Computed values

formula; space group; method; unit cell volume [Å³]; number of formula units Z
orthorhombic HfTi₂GeO₈; Pmmm, #47; r2SCAN-L; 129.6; 1